First-principles data

Calculations on Y3AlO6 in P21/c with DFT (r2SCAN) yield a cell volume V (20 atoms) of 241.4 Å³.
With MACE-MPA-0 (machine-learned potential), we obtain for AlIn5WO12 in P1, no. 1 a cell volume V (19 atoms) of 234.3 Å³.
With DFT-PBE, we obtain for AuGa2 in Fm-3m a cell volume V (Z = 4) of 237.8 Å³ and a volume per atom of 19.82 Å³.
Calculations on ZrRhCuSi2 in I-4m2, no. 119 with BEEF-vdW yield a cell volume V (10 atoms) of 150.2 Å³.
With r²SCAN+rVV10, we obtain for vanadium(III) oxyfluoride in Pmn21, no. 31 a cell volume V (6 atoms) of 64.62 Å³.
With DFT (r2SCAN), we obtain for GaSn8Ge in I-4, no. 82 a cell volume V of 652.0 Å³ and a number of atoms in the cell of 20.
With PET-OMAD-S (machine-learned potential), we obtain for RbK2Tl3I6 in C2/m a cell volume V of 1026 Å³, a number of formula units Z of 2 and a volume per atom of 42.76 Å³.
Calculations on pyrochlore scandium disilicate with DFT (r2SCAN) yield a cell volume V of 800.8 Å³, a number of atoms in the cell of 88 and a volume per atom of 9.100 Å³.